{"formula": "triclinic AsS5F", "sg": "P1", "xc": "r2SCAN+rVV10", "energy above hull [meV/atom]": 101, "cohesive energy [eV/atom]": 3.14, "density [g/cm³]": 2.65}
{"formula": "K2PtAs2", "sg": "Cmcm", "xc": "r2SCAN+rVV10", "bulk over shear modulus": 1.91, "longitudinal sound speed [km/s]": 2.95, "transverse sound speed [km/s]": 1.64, "mean sound speed [km/s]": 1.82, "Debye temperature [K]": 180, "minimum lattice thermal conductivity [W/(m K)]": 0.38}
{"formula": "wurtzite MgTe", "sg": "P6_3mc", "xc": "r2SCAN", "remark": "doubtful: two programs disagree under PBEsol", "thermal expansion coefficient along the c axis at 300 K [10⁻⁶/K]": 3.612}
{"formula": "rhombohedral Ag8SF6", "sg": "R-3", "xc": "HSE06 with spin–orbit coupling", "undoped conductivity over relaxation time (600 K) [×10¹⁸ per Ω m s]": 0.00023, "undoped conductivity over relaxation time (900 K) [×10¹⁸ per Ω m s]": 0.014}
{"formula": "Li3ClI2", "sg": "Imm2", "case": "-0.75% biaxial strain in the (001) plane", "xc": "r2SCAN", "remark": "without LO-TO splitting", "highest zone-center phonon [cm-1]": 359}
{"formula": "tetragonal Pt2Ca2Sr", "sg": "P4/mbm", "xc": "r2SCAN", "nearest neighbours (Pt–Pt) [Å]": 2.77, "nearest neighbours (Ca–Pt) [Å]": 3.06, "nearest neighbours (Sr–Pt) [Å]": 3.11}
{"formula": "Mg(0001) on an YOF(0001) substrate", "xc": "r2SCAN+rVV10", "remark": "this method failed a lab check: a work of adhesion's change between two substrates", "work of separation [J/m²]": 0.30, "work of adhesion (at most twice the metal's surface energy) [J/m²]": 0.30, "contact angle [degrees]": 123}
{"formula": "monoclinic Ho2CeNa3S6", "sg": "C2/m", "xc": "r2SCAN", "remark": "4f levels left out", "energy above hull [meV/atom]": 6, "density [g/cm³]": 4.36, "net moment without the 4f moments of Ho [μB per formula unit]": 0.00}
{"formula": "cubic La3CdO", "sg": "Pm-3m", "case": "+1% [110] uniaxial strain", "xc": "PBEsol", "energy relative to the unstrained cell [meV/atom]": 0.627, "uniaxial stress, positive in tension [GPa]": 0.844}
{"formula": "hexagonal Ga3NiCa3Ge2", "sg": "P-62m", "xc": "r2SCAN", "electrons per atom (filled shells, Ni 3d)": 8.9, "band centre from the Fermi level (filled shells, Ni 3d) [eV]": -1.52, "electrons per atom (filled shells, Ga 4s)": 1.2, "band centre from the Fermi level (filled shells, Ga 4s) [eV]": -6.21, "electrons per atom (filled shells, Ga 4p)": 2.5, "band centre from the Fermi level (filled shells, Ga 4p) [eV]": -2.89}
{"formula": "tetragonal Cs2SiBrCl5", "sg": "I4mm", "xc": "r2SCAN+rVV10", "formation energy [eV/atom]": -1.80}
{"formula": "monoclinic Zn3PCl3", "sg": "Pm", "xc": "PBEsol", "remark": "without LO-TO splitting", "highest zone-center phonon [cm-1]": 410}
{"formula": "tetragonal Al6NbZr", "sg": "P4/mmm", "xc": "r2SCAN", "unscreened plasma energy of free electrons [eV]": 2.97, "least unscreened plasma energy over polarisations [eV]": 2.57, "lowest plasmon [eV]": 16.89, "sunlight absorbed by an opaque piece [%]": 49, "daylight through a 10 nm film [%]": 19, "width of hyperbolic range [eV]": 0.00}
{"formula": "cubic Cd3NaRb4F12", "sg": "Im-3m", "xc": "HSE06", "calculated gap of one spin [eV]": 6.40}
{"formula": "orthorhombic In9Mg2Ba3", "sg": "Immm", "xc": "r2SCAN", "reflectance (450 nm) [%]": 64, "reflectance (550 nm) [%]": 64, "reflectance (633 nm) [%]": 63, "reflectance (650 nm) [%]": 63}
{"formula": "In0.5Ga0.5As–In0.4375Al0.5625As heterointerface, coherently strained to (001)-oriented In0.5Ga0.5As", "xc": "HSE06 with spin–orbit coupling", "electron barrier from the first layer into the second [eV]": 0.578, "hole barrier from the first layer into the second [eV]": 0.297, "calculated first layer's gap [eV]": 0.681, "calculated second layer's gap [eV]": 1.56}
{"formula": "orthorhombic CuNa2H3", "sg": "Cmce", "case": "Na_Cu, in equilibrium with the host's decomposition products", "xc": "r2SCAN with HSE06 band edges", "formation energy with Fermi level in mid gap [eV]": 0.93}
{"formula": "rhombohedral VNb3Te8", "sg": "R-3m", "xc": "LDA+SOC", "remark": "not the ground state", "magnetic moment [μB/atom]": 0.14}
{"formula": "Sr2PtZn", "sg": "P21/m", "case": "(100) surface, 5.8 Å film", "xc": "r2SCAN", "surface energy [J/m2]": 0.55}
{"formula": "orthorhombic AuNiAg2", "sg": "Cmmm", "xc": "r2SCAN", "density of states within about 0.4 eV of the Fermi level [states/eV per atom]": 0.873, "shear modulus (Hill average) [GPa]": 37.26, "Young's modulus (Hill average) [GPa]": 102.4, "Poisson's ratio (Hill average)": 0.375, "longitudinal speed of sound in a polycrystal [km/s]": 3.845, "transverse speed of sound in a polycrystal [km/s]": 1.721}
{"formula": "hexagonal TaCaGe3", "sg": "P6_3/mmc", "xc": "r2SCAN", "states at the Fermi level [per eV per atom]": 0.23}
{"formula": "monoclinic Li2ThAs2O8", "sg": "P2_1/c", "xc": "r2SCAN", "elastic constant (C46) [GPa]": -0.6}
{"formula": "orthorhombic Si2CN4", "sg": "Aea2", "xc": "GLLB-SC", "calculated smallest direct gap [eV]": 7.272}
{"formula": "trigonal AlCu2Ba2F11", "sg": "P3_2", "xc": "r2SCAN", "energy above hull [meV/atom]": 0.0, "cohesive energy [eV/atom]": 4.84, "density [g/cm³]": 4.89}
{"formula": "CsK7Si8", "sg": "Pa-3", "xc": "the study of doping limits (r2SCAN, against HSE06's band edges)", "p-type doping limit above the valence-band top [eV]": 1.04, "n-type doping limit below the conduction-band bottom [eV]": 0.54, "lower doping limit [eV]": 0.54}
{"formula": "cubic Ru", "sg": "Fm-3m", "xc": "PBEsol+DMFT", "largest lasting moment of a d shell in the paramagnet [μB]": 0.123, "largest instantaneous moment of a d shell [μB]": 1.596, "mass enhancement of the quasiparticles": 1.221}
{"formula": "rhombohedral Nb3SbP6O24", "sg": "R3", "xc": "r2SCAN", "gap slope with pressure [meV/GPa]": -10.9, "calculated gap slope with log volume [eV]": 0.57, "calculated least direct gap slope with log volume [eV]": 0.57, "hydrostatic bulk modulus [GPa]": 52.5}
{"formula": "skutterudite IrP3", "case": "p-type carriers", "xc": "HSE06 with spin–orbit coupling", "highest power factor over relaxation time (300 K) [×10¹⁰ W/(m K² s)]": 1.6, "highest power factor over relaxation time (600 K) [×10¹⁰ W/(m K² s)]": 4.5, "highest power factor over relaxation time (900 K) [×10¹⁰ W/(m K² s)]": 8.0}
{"formula": "monoclinic Bi3AuNi", "sg": "P2_1/m", "xc": "r2SCAN", "shear modulus [GPa]": 16, "Young's modulus [GPa]": 43}
{"formula": "In3Al5P6Sb2", "sg": "Cm", "xc": "HSE06", "density of states within about 0.4 eV of the Fermi level [states/eV per atom]": 0.046}
{"formula": "δ′-Al3Li", "sg": "Pm-3m", "case": "(111)-oriented surface, Al3Li termination above Al3Li", "xc": "r2SCAN", "surface energy [J/m2]": 0.81}
{"formula": "triclinic TiHgO3", "sg": "P-1", "xc": "r2SCAN", "volume [Å³/atom]": 13.0}